First-principles data

According to r²SCAN+rVV10, Al2Cr2Se5 (R-3m) has a ρ of 4.57 g/cm^3, a formation energy ΔE$_{cp}$ relative to the most competing phases of 43 meV atom⁻¹, a cohesive energy of 4.01 eV atom⁻¹ and a density of states at the Fermi level of 0.20 per eV per atom.

According to r2SCAN, Ta2Co3Ru (P63/mmc) has a (ρλ)_max (worst transport axis) of 22.2 ×10⁻¹⁶ Ω m².